Computed values

AlGa3Y2 (space group Cm) by DFT (r2SCAN) => EFG tensor eigenvalue V_zz for Al 1.43 ×10²¹ V/m², EFG asymmetry parameter η at the Al site 0.02, Al quadrupolar coupling magnitude 5.07 MHz, highest nuclear quadrupole resonance frequency of aluminum 1.52 MHz
Al4IrCo3 (space group P4/mmm) by DFT (r2SCAN) (remark: metallic, and in good metals electrons carry most of the heat) => K/μ 1.51, longitudinal sound velocity v_L 6.74 km/s, shear-wave speed c_s 4.00 km/s, average acoustic velocity 4.43 km/s, θ_D 577 K, theoretical minimum κ_L 1.6 W/mK
GeSiAsP (space group P3m1) by hybrid DFT (HSE06) => ε_∞ 9.47, index of refraction 3.08, optical anisotropy Δn 0.561, optical reflectivity at photon energies below E_g 0.259, electronic polarizability volume 15.8 Å³ per formula unit
FeScSi (space group I4/mmm) by DFT (r2SCAN) => orbital-resolved DOS at E_F for Sc 3d (eV⁻¹ per Sc atom) 0.80, orbital-resolved DOS at E_F for Fe 3d (eV⁻¹ per Fe atom) 0.70, orbital-resolved DOS at E_F for Si 3p (eV⁻¹ per Si atom) 0.18